Calculated properties

Crystal, Symmetry, Method, Remark, Result
BiNiO₃, "R3c, rhombohedral", MACE-MPA-0 (machine-learned potential), doubtful: it relaxed to a cell whose proportions differ from the given one's by over 8%, conventional cell volume (hexagonal axes) 380.9 Å³; number of atoms in the cell 30
IrNi₂Cu₂, "I4/mmm, tetragonal", PBEsol, -, conventional cell volume (10 atoms) 116.4 Å³; volume per atom 11.64 Å³
Sc₂C, "R3̄m, rhombohedral", PET-OMAD-S (machine-learned potential), -, conventional cell volume (hexagonal axes) 155.0 Å³; number of atoms in the cell 9
MgRh4Ga3, Cmmm, r2SCAN, -, conventional cell volume (16 atoms) 219.6 Å³
TeS2, R-3m, rVV10, -, conventional cell volume (hexagonal axes) 230.7 Å³; number of formula units Z 3; volume per atom 25.64 Å³
double perovskite Ba₂HoSbO₆, -, r2SCAN, -, conventional cell volume 595.2 Å³; number of atoms in the cell 40
Pb₃Si₂C, "I4̄m2, tetragonal", LDA, -, conventional cell volume (12 atoms) 299.8 Å³
Si2As2O, Cmc21, PBE, -, conventional cell volume (20 atoms) 420.2 Å³
Nb₄Al₃C₆, "P6₃/mmc, hexagonal", r2SCAN, -, conventional cell volume (Z = 2) 291.5 Å³; volume per atom 11.21 Å³
SrMoS₄, "I4₁/amd, tetragonal", r2SCAN, -, conventional cell volume (24 atoms) 700.3 Å³; volume per atom 29.18 Å³
CdSi₇P₂, "I4̄m2, tetragonal", r2SCAN+rVV10, -, conventional cell volume (20 atoms) 411.0 Å³
CdI₂, "P3̄m1, trigonal", r2SCAN+D3(BJ), -, conventional cell volume 543.0 Å³; number of formula units Z 5
Mg₃Y₃Hg₃TlIn₂, "Imm2, orthorhombic", MACE-MPA-0 (machine-learned potential), -, conventional cell volume (Z = 2) 576.0 Å³; volume per atom 24.00 Å³
Sc₁₆Ge₁₅SiO₅₆, "R3̄m, rhombohedral", r2SCAN, -, conventional cell volume (hexagonal axes) 2643 Å³; number of formula units Z 3; volume per atom 10.01 Å³
cubic Rb₂Se, -, LDA, -, conventional cell volume (Z = 4) 473.4 Å³
Ba2Ca2SiGeTe8, Pm, r2SCAN, -, conventional cell volume 500.5 Å³; number of formula units Z 1
ordered Hf₀.₇₅Zr₀.₂₅IrAs, "P4̄3m, cubic", PBEsol, -, conventional cell volume 225.2 Å³; number of atoms in the cell 12
Al₃NPSb, "P3m1, trigonal", LDA, -, conventional cell volume 112.4 Å³; number of atoms in the cell 6; volume per atom 18.74 Å³
Cd₄HgSeTe₄, "I4̄, tetragonal", PET-MAD-S 1.6 (machine-learned potential), -, conventional cell volume 678.8 Å³; number of formula units Z 2; volume per atom 33.94 Å³
ScGa₂AlO₆, "R3̄, rhombohedral", PBEsol, -, "conventional cell volume (hexagonal axes, Z = 3) 307.3 Å³; volume per atom 10.24 Å³"
Heusler Co₂MnGe, -, PBEsol, -, conventional cell volume (16 atoms) 180.6 Å³
Zr₂O₂STe, "P2₁, monoclinic", MACE-MPA-0 (machine-learned potential), -, conventional cell volume (12 atoms) 202.0 Å³
SiSe₂, "I4̄2d, tetragonal", r2SCAN, -, conventional cell volume (12 atoms) 317.3 Å³; volume per atom 26.44 Å³
KPd₂H₄, "I4/mmm, tetragonal", r2SCAN+rVV10, -, conventional cell volume 211.3 Å³; number of formula units Z 2; volume per atom 15.09 Å³